Ti3Pb2O8 [Pbam] by DFT-r2SCAN => mean surface energy of the equilibrium shape 0.45 J/m², share of the equilibrium shape on its main form of face 39 %, flatness of the equilibrium shape 1.28, elongation of the equilibrium shape 1.45, sphericity of the equilibrium shape 0.89, formation energy of a 5 nm particle -2.597 eV per atom
Mg4Bi2O9 [P-3c1] by DFT-r2SCAN => mean surface energy of the equilibrium shape 1.32 J/m², share of the equilibrium shape on its main form of face 50 %, flatness of the equilibrium shape 1.03, elongation of the equilibrium shape 1, sphericity of the equilibrium shape 0.96, formation energy of a 5 nm particle -1.917 eV per atom